SnMoS₄ [P6̄m2] was studied in PBE+D3(BJ), where its unit cell volume (6 atoms) equals 116.6 Å³. ZrTaC₂ [P4/mmm] was studied in PET-OMAD-S (machine-learned potential), where its unit cell volume (Z = 1) equals 46.82 Å³. Tb₃YN₂ [P6₃/mmc] was studied in r2SCAN, where its unit cell volume (Z = 2) equals 252.7 Å³. Within r2SCAN, NaEuCr₂O₈ [I4̄] is found to have a unit cell volume of 295.7 Å³, a number of atoms in the cell of 24 and a volume per atom of 12.32 Å³. Within r2SCAN+rVV10, BiTiS₂ [P3m1] is found to have a unit cell volume of 84.24 Å³ and a number of atoms in the cell of 4. Fe3Ni2 [I4/mmm] was studied in r2SCAN, where its unit cell volume (Z = 2) equals 113.4 Å³ and its volume per atom equals 11.34 Å³. Within rev-vdW-DF2, magnesium dihydride [Cmce] is found to have a unit cell volume (12 atoms) of 139.6 Å³. TiNbMoAl [P4mm] was studied in r2SCAN, where its unit cell volume equals 65.61 Å³ and its number of formula units Z equals 1. ordered SnS₁.₂₅Se₀.₇₅ [P3m1] was studied in PBE+D3(BJ), where its unit cell volume equals 282.5 Å³ and its number of atoms in the cell equals 12. IrPtAg₂Cu₆ [Pm] was studied in MS-PBEl, where its unit cell volume equals 132.9 Å³, its number of formula units Z equals 1 and its volume per atom equals 13.29 Å³. Within SevenNet-l3i5 (machine-learned potential), Ni₄AgCuSn₂ [P4/mmm] (remark: doubtful: it relaxed to a cell whose proportions differ from the given one's by over 8%) is found to have a unit cell volume of 113.0 Å³ and a number of formula units Z of 1. MnSn(BO₃)₂ [R3̄] was studied in r2SCAN+U, where its unit cell volume (hexagonal axes) equals 303.9 Å³ and its number of atoms in the cell equals 30. Ta₄MnFe [P4/mmm] was studied in r2SCAN, where its unit cell volume (Z = 1) equals 93.60 Å³. Within GFN1-xTB (tight binding), GeSi₃ [Pmmn] is found to have a unit cell volume of 180.7 Å³ and a number of formula units Z of 2. β-manganese(IV) oxide [P4₂/mnm] was studied in PBEsol, where its unit cell volume equals 54.22 Å³ and its number of formula units Z equals 2. Within MACE-MPA-0 (machine-learned potential), LiCd₂GaSe₄ [I4̄] is found to have a unit cell volume of 430.7 Å³ and a number of atoms in the cell of 16.